DFT results

Formula; Space group; Functional; Remark; Result
trigonal HfNbCN; P3m1; DFT (PBE); -; "volume of the unit cell 46.03 Å³; number of formula units Z 1"
tetragonal BaAu2Sn2; I4/mmm; hybrid DFT (HSE06); -; "volume of the unit cell 265.8 Å³; number of formula units Z 2"
orthorhombic Fe4Os; Fmmm; DFT (r2SCAN); -; "volume of the unit cell (20 atoms) 250.0 Å³; volume per atom 12.50 Å³"
ScFe2P; Fm-3m; DFT (r2SCAN); -; volume of the unit cell (Z = 4) 185.1 Å³
orthorhombic Mg3Hf3Ir3In2Ga; Imm2; hybrid DFT (HSE06); -; "volume of the unit cell (24 atoms) 411.8 Å³; volume per atom 17.16 Å³"
tetragonal Ti2NiLi5; I4/mmm; hybrid DFT (HSE06); -; volume of the unit cell (16 atoms) 244.2 Å³
monoclinic Ga2S3; Cc; r2SCAN+D3; -; volume of the unit cell (Z = 4) 428.2 Å³
Hf3TaSiGe; Ama2; PET-OMat-S (machine-learned potential); -; volume of the unit cell (Z = 4) 440.7 Å³
monoclinic In16O17; Cm; DFT (r2SCAN); -; "volume of the unit cell 1188 Å³; number of formula units Z 2; volume per atom 18.00 Å³"
Ti6RuRh; I4/mmm; MS-PBEl; -; "volume of the unit cell 253.9 Å³; number of formula units Z 2"
C2H6Zn; P21/c; HSE06+D3; doubtful: two programs disagree under rVV10; volume of the unit cell (Z = 2) 179.4 Å³
tetragonal BaSrCu2O4; P4/mmm; DFT (r2SCAN); -; "volume of the unit cell 112.7 Å³; number of formula units Z 1; volume per atom 14.09 Å³"
B2 PdCu; Pm-3m; DFT-LDA; -; "volume of the unit cell 25.00 Å³; number of atoms in the cell 2; volume per atom 12.50 Å³"
C5H5NO3; Pnma; rVV10; -; "volume of the unit cell 538.6 Å³; number of formula units Z 4; volume per atom 9.617 Å³"
trigonal TaMo3S4Se4; P3m1; PBE+D3(BJ); -; volume of the unit cell (12 atoms) 226.4 Å³
cubic TaNiCuAl; F-43m; DFT (r2SCAN); -; "volume of the unit cell 215.1 Å³; number of atoms in the cell 16"